Computed values

r2SCAN with HSE06 band edges run on In6MoO12 (indium molybdenum oxide) (space group R-3), H at an interstitial site, Δμ at the growth limit of lowest defect ΔH_f (remark: further charges may be stable) finished: ΔE_f(q = +1) with the Fermi energy at the VBM = -2.45 eV
r2SCAN with HSE06 band edges run on BaAl4S7 (barium aluminum sulfide) (space group Pmn2_1), N substituting for S, Wyckoff site 4b, x = 0.25, y = 0.17, z = 0.03, growth conditions minimizing the defect formation energy (remark: further charges may be stable) finished: ΔE_f(q = +1) with the Fermi energy at the VBM = 2.49 eV, ΔE_f(q = 0) with the Fermi energy at the VBM = 1.94 eV, ΔE_f(q = -1) with the Fermi energy at the VBM = 2.91 eV
r2SCAN+rVV10 with HSE06 band edges run on ZnBeTe2 (zinc beryllium telluride) (space group Pmn2_1), Be interstitial, Δμ at the growth limit of lowest defect ΔH_f finished: ΔE_f(q = +2) with the Fermi energy at the VBM = 0.86 eV, ΔE_f(q = +1) with the Fermi energy at the VBM = 2.16 eV, ΔE_f(q = 0) with the Fermi energy at the VBM = 3.57 eV, ΔE_f(q = -1) with the Fermi energy at the VBM = 5.65 eV, ΔE_f(q = -2) with the Fermi energy at the VBM = 8.21 eV
r2SCAN with HSE06 band edges run on Ag2CO3 (space group P21/m), interstitial Ag, in equilibrium with the phases into which the crystal would decompose (remark: further charges may be stable) finished: ΔE_f(q = -1) with the Fermi energy at the VBM = 3.75 eV